DFT results

We ran r²SCAN on the calcium palladium arsenide Ca2PdAs2 (C2/m) and found that its reflectance at 450 nm is 39 %, its reflectance at 550 nm is 42 %, its reflectance at 633 nm is 40 % and its reflectance at 650 nm is 40 %.

We ran r²SCAN+rVV10 on La3Pt3Bi4 intermetallic (I-43d) and found that its La-projected mean phonon frequency is 95 cm^-1, its Pt-projected mean phonon frequency is 74 cm^-1 and its Bi-projected mean phonon frequency is 82 cm^-1.

When Al (aluminum) (P6/mmm) is calculated with r²SCAN, the G is 23 GPa and the tensile modulus is 60 GPa. Measurements on Al (Fm-3m) find a Young's modulus of 69 GPa (293 K). Measurements on Al (fcc, Fm-3m) find a shear modulus of 25 GPa (298 K).

When layered LiRhO2 (R-3m) is calculated with r²SCAN+SOC, the 900 K conductivity-to-relaxation-time ratio (undoped) is 0.00040 ×10¹⁸ per Ω m s.

When negative charge carriers (e⁻) in CdCuAgGeSe4 (I-4) is calculated with r²SCAN+SOC (remark: The undoped crystal's own electrons and holes change the coefficient by 10 μV/K or more up to 10¹⁸ per cm³ at 600 K and up to 10¹⁹ at 900 K, and the second set's often at heavier doping and lower temperature too. Those values hang on the gap, and on giving electrons and holes the same relaxation time. r2SCAN usually makes a gap too narrow. HSE06 gives these bands a gap of 0.76 eV), the (PF/τ)_max (600 K, abs(S) ≥ 100 μV/K) is 2.2 ×10¹⁰ W/(m K² s) and the (PF/τ)_max (900 K, abs(S) ≥ 100 μV/K) is 6.5 ×10¹⁰ W/(m K² s).

We ran r²SCAN on In2S3 (indium sulfide) (Fddd) and found that its Fröhlich coupling constant α for electrons is 1.72, its polaron binding energy E_pol (electron) is 55 meV, its electron polaron effective mass is 0.95 m_e and its mean LO phonon frequency ωLO is 31 meV.

We ran r²SCAN on the rhodium bismuth sulfide Rh3Bi2S2 (C2/m) and found that its net magnetic moment μ is 0.00 Bohr magnetons per atom.

When CdCsSbS3 (P21/m) is calculated with r²SCAN+rVV10, the ΔE_hull is 59 meV/atom, the E_coh per atom is 3.16 eV atom⁻¹, the density is 4.11 g cm⁻³ and the formation energy per atom including spin-orbit coupling is -0.795 eV atom⁻¹.

We ran r²SCAN on the (11-20) surface of ScAlO3 (scandium aluminate) (R3c) and found that its γ_surf is 1.73 J/m^2.

When AlBS3 (Cmc21) (calculated at 600 K) is calculated with r²SCAN+rVV10, the phonon frequency below which 50% of the heat is carried is 82 cm^-1 and the phonon frequency below which 90% of the heat is carried is 225 cm^-1.

When the iridium silicide Ir2Si (Fm-3m) is calculated with LDA, the average volume per atom is 14.3 A^3/atom.

When Si3GeSn2 (P3m1) (biaxial ε∥ = -2.25%, (0001) plane) is calculated with vdW-DF3-opt2, the average volume per atom is 24.6 A^3/atom.

We ran r²SCAN with HSE06 band edges on an aluminum vacancy defect in Al2Ge2O7 (C2/c) (at the allowed chemical potentials that minimize its formation energy) (remark: further charges may be stable) and found that its formation energy (EF = Eg/2) is 5.34 eV.

We ran r²SCAN+U on the iron gallium fluoride FeGaF6 (R-3) (calculated at 300 K) and found that its frequency at which the normalised accumulated lattice thermal conductivity for 100 nm crystallites reaches 50% is 91 cm^-1 and its frequency at which the normalised accumulated lattice thermal conductivity for 100 nm crystallites reaches 90% is 280 cm^-1.

We ran r²SCAN+SOC on Rh2LaB2O (I4/mmm) and found that its mean density of states in a window of roughly ±0.2 eV centred on EF is 0.337 states/eV per atom.

We ran HSE on CsB3O5F2H2 (P21/c) and found that its calculated E_gap is 7.98 eV.

We ran HSE on the cadmium magnesium telluride CdMg3Te4 (Pmm2) and found that its ΔEf is -0.92 eV atom⁻¹.

We ran r²SCAN+D3(BJ) on In3GaSe3S (R3m) (+3% shear strain between [1-100] and [0001]) and found that its mean NN distance is 2.568 Å, its shortest bond length from Ga to its first coordination sphere is 2.509 Å and its maximum distance from Ga to its first-shell neighbors is 2.613 Å.

We ran r²SCAN+rVV10 on the rubidium thallium selenide RbTlSe5 (Cm) and found that its valence-band separation Ev1 − Ev2 is 0.64 eV.

When the holmium gold telluride Ho7Au2Te2 (C2/m) is calculated with r²SCAN, the ε2^inter(0.5 eV) is 38, the ε2^inter(0.75 eV) is 27, the ε2^inter(1 eV) is 24, the ε2^inter(1.25 eV) is 25, the ε2^inter(1.5 eV) is 20 and the ε2^inter(2 eV) is 13.

When Ru3Ir (Pmm2) is calculated with GGA-PBEsol, the mean density of states in a window of roughly ±0.2 eV centred on EF is 0.811 states/eV per atom, the ħω_p (directional average) is 8.207 eV, the (ρλ)_avg over directions is 4.983 10⁻¹⁶ Ω m² and the structural energy difference relative to the P63/mmc form is 7.14 meV/atom.

We ran r²SCAN on Hg6La2SiGe (Amm2) and found that its ΔEf is -0.32 eV atom⁻¹.

When the zirconium nitride Zr4N3 (Cmmm) is calculated with GGA-PBEsol, the mean density of states in a window of roughly ±0.2 eV centred on EF is 0.397 states/eV per atom.

We ran HSE on Y3Co2Pd intermetallic (P4/mmm) and found that its average volume per atom is 20.8 A^3/atom.